DFT results

Q: What does r2SCAN+rVV10 give for the MgAl2O4(001)–Re(0001) interface (remark: this method failed a lab check: a work of adhesion's change between two substrates)?
A: The interfacial work of separation is 0.86 J m-2, the adhesion work (no more than twice the surface energy of the metal) is 0.86 J m-2 and the Young contact angle θ_Y is 137 °.

Task: estimate the HSE06+SOC result for holes in Ge2IrY (Immm).
Answer: Seebeck coefficient at 300 K and a carrier concentration of 1e+18 cm⁻³ -6 μV K⁻¹, Seebeck coefficient at 300 K and a carrier concentration of 1e+19 cm⁻³ -6 μV K⁻¹, Seebeck coefficient at 300 K and a carrier concentration of 1e+20 cm⁻³ -6 μV K⁻¹ and Seebeck coefficient at 300 K and a carrier concentration of 1e+21 cm⁻³ -8 μV K⁻¹